Calculations on cupric oxide (P4<sub>2</sub>/mmc, No. 131) (temperature: 300) with Boltzmann equation in r2SCAN+U (remark: without scattering by spins) yield an average κ<sub>lat</sub> (r2SCAN+U, 300 K) of 55.9 W/(m K), a κ<sub>lat</sub> along the lowest-conductivity axis (T = 300 K, BTE, r²SCAN+U) of 32.40 W/(m K) and a κ<sub>lat</sub> anisotropy ratio (max/min) at 300 K from BTE calculations using r2SCAN with a Hubbard U correction of 2.09. In the lab, CuO (C2/c) shows a thermal conductivity of 13.5 W/(m K) (298 K).
With Boltzmann equation in r2SCAN+U, we obtain for Co<sub>2</sub>Ge<sub>3</sub>O<sub>8</sub> (Pmn2<sub>1</sub>, No. 31) (temperature: 300) (remark: without scattering by spins) an average κ<sub>lat</sub> (r2SCAN+U, 300 K) of 10.86 W/(m K), a κ<sub>lat</sub> along the lowest-conductivity axis (T = 300 K, BTE, r²SCAN+U) of 7.95 W/(m K) and a κ<sub>lat</sub> anisotropy ratio (max/min) at 300 K from BTE calculations using r2SCAN with a Hubbard U correction of 1.65.